Calculated properties

zinc beryllium telluride (ZnBe2Te3) [Cc, monoclinic], (101) surface plane, top layer Te, then ZnBe2Te, from the bulk band edges / HSE06 / E_vac − E_CBM: 2.8 eV
Hf3S2Se3Te [Cm], sheet, 2 layers / HSE06+D3 / E_vac − E_CBM: 4.8 eV
cinnabar (HgS) [P3_221, trigonal], (11-20) surface plane, top layer S, then 2 Hg, from the bulk band edges / HSE06 / E_vac − E_CBM: 4.4 eV
HfZr3O8 [P-1], (10-2) surface, ending in 4 O over 2 O, from the bulk band edges / HSE06 / E_vac − E_CBM: 1.6 eV
barium platinum oxide (Ba2PtO3) [Immm, orthorhombic], (001) surface plane, top layer O, then Ba, from the bulk band edges / r2SCAN / E_vac − E_CBM: 1.4 eV
MgCN2 (110) surface [I-42d, tetragonal], 15.8 Å film / rev-vdW-DF2 (remark: doubtful: the cells may differ in a second way, such as a distortion that only some of them made, so their differences needn't come from the stated change) / E_vac − E_CBM: 2.6 eV
strontium copper oxide (Sr3Cu2O5) [Immm, orthorhombic], (112) surface plane, top layer Cu, then O, from the bulk band edges / r2SCAN / E_vac − E_CBM: 3.8 eV
Ag3VSe3S [R3m], (0001) surface, ending in V over 3 Se, from the bulk band edges / r²SCAN+rVV10 / E_vac − E_CBM: 4.2 eV
AgHg2BS4 (110) surface [Pmn2_1, orthorhombic], top layer BS, then S, from the bulk band edges / HSE06 / E_vac − E_CBM: 4.7 eV
PbSnSSe (010) surface [P2_1/m, monoclinic], 8.4 Å film / HSE06 / E_vac − E_CBM: 3.3 eV
clinopyroxene MnGeO3 (110) surface, top layer O, then Mn, from the bulk band edges / r²SCAN+U / E_vac − E_CBM: 4.3 eV
Cd2TeSe (110) surface [I-42d, tetragonal], top layer Cd, then TeSe, from the bulk band edges / r²SCAN+rVV10 / E_vac − E_CBM: 4.7 eV
BeCdGe2P4 (001) surface [I-4, tetragonal], top layer half a plane of P, then BeGe, from the bulk band edges / r2SCAN / E_vac − E_CBM: 4.4 eV
indium tungsten oxide (InWO4) [Cmmm, orthorhombic], (331) surface plane, top layer O, then InWO2, from the bulk band edges / HSE06 / E_vac − E_CBM: 4.6 eV
Cu2HgSiSe3S (010) surface [Cm, monoclinic], top layer Cu, then Se, from the bulk band edges / HSE06 / E_vac − E_CBM: 4.9 eV
lanthanum indium telluride (La3InTe6) [Cmc2_1, orthorhombic], (110) surface plane, top layer Te, then LaTe, from the bulk band edges / HSE06 / E_vac − E_CBM: 3.8 eV
bismuth niobium oxide (BiNbO4) [C2/c, monoclinic], (111) surface plane, top layer O, then O and BiO2, from the bulk band edges / r2SCAN / E_vac − E_CBM: 4.9 eV
Ag3NbSe2S2 (111) surface [Cmm2, orthorhombic], top layer Ag (out of Ag2Se), then S, from the bulk band edges / HSE06 / E_vac − E_CBM: 2.8 eV
Cu2MgSnTe4 [I-4], (110) surface, ending in half a plane of Te over CuMg, from the bulk band edges / r²SCAN+rVV10 / E_vac − E_CBM: 5.1 eV